Computed values

| Formula | Symmetry | Theory | Conventional cell volume (Z = 1) [Å³] | Volume per atom [Å³] |
|---|---|---|---|---|
| tetragonal NbRhAl$_{5}$ | P4/mmm | rSCAN | 112.2 | 16.03 |